Calculated properties

1. Ga$_7$In$_2$ (space group #162): DFT (r2SCAN) wavelength (dip in reflectance) 660 nm, reflectance (dip in reflectance) 76 %
2. As$_2$Be$_2$Mn$_2$Te$_{10}$Zn$_9$ (space group #137): r²SCAN+rVV10 formation energy -0.47 eV per atom
3. Br$_2$Cl$_2$Rb$_2$Sn (space group #139): r²SCAN+rVV10 field gradient Vzz (Rb) -1.36 ×10²¹ V/m², field gradient's asymmetry (Rb) 0.00, quadrupole coupling size (Rb) 4.40 MHz, highest NQR line (Rb) 2.20 MHz, field gradient Vzz (Sn) -1.45 ×10²¹ V/m², field gradient's asymmetry (Sn) 0.00
4. BBaF$_5$ (space group #38): r²SCAN shifted to the HSE06 gap refractive index at 589 nm (along a) 1.45, refractive index at 589 nm (along b) 1.47, refractive index at 589 nm (along c) 1.46
5. Ge$_5$Rh$_3$Sc$_2$ (space group #36): DFT (r2SCAN) electrons per atom (filled shells, Sc 3d) 1.9, band centre from the Fermi level (filled shells, Sc 3d) -2.19 eV, electrons per atom (filled shells, Rh 4d) 8.4, band centre from the Fermi level (filled shells, Rh 4d) -3.02 eV, electrons per atom (filled shells, Ge 4s) 1.4, band centre from the Fermi level (filled shells, Ge 4s) -9.02 eV
6. Cl$_6$La$_2$Rb (space group #15): r²SCAN+rVV10 states at the Fermi level per eV per atom of its element (La 5d) 0.23, states at the Fermi level per eV per atom of its element (La 4f) 0.23, states at the Fermi level per eV per atom of its element (Cl 3p) 0.008
7. Ga$_2$LaZn$_2$ (space group #129): DFT (r2SCAN) interband ε2 (0.5 eV) 41, interband ε2 (0.75 eV) 31, interband ε2 (1 eV) 26, interband ε2 (1.25 eV) 23, interband ε2 (1.5 eV) 23, interband ε2 (2 eV) 24
8. CrP$_2$RbS$_6$Se (space group #5): r²SCAN+rVV10 electron mass (along b) 2.2 m_e, electron mass (at 9° from [101]) 10 m_e, electron mass (at 8° from [10−1]) 19 m_e
9. Ni$_3$S$_8$Ta$_2$ (space group #55), holes: r²SCAN with spin–orbit coupling (remark: The undoped crystal's own electrons and holes change the coefficient by 10 μV/K or more up to 10¹⁹ per cm³ at 600 K and up to 10²⁰ at 900 K, and the second set's often at heavier doping and lower temperature too. Those values, of which some even have their sign reversed, hang on the gap, and on giving electrons and holes the same relaxation time. r2SCAN usually makes a gap too narrow) Seebeck coefficient at 600 K (doping 1e+18 per cm³) 89 μV/K, Seebeck coefficient at 600 K (doping 1e+19 per cm³) 528 μV/K, Seebeck coefficient at 600 K (doping 1e+20 per cm³) 346 μV/K, Seebeck coefficient at 600 K (doping 1e+21 per cm³) 158 μV/K
10. Mg$_2$Te$_7$Zn$_5$ (space group #160): PET-OMat-S (machine-learned potential) volume 31.0 Å³ per atom
11. AlF$_5$Sr (space group #14): r²SCAN+rVV10 formation energy -4.10 eV per atom
12. MnTe$_3$Zn$_2$ (space group #9): r²SCAN+rVV10 and PBEsol+U static dielectric constant 10.6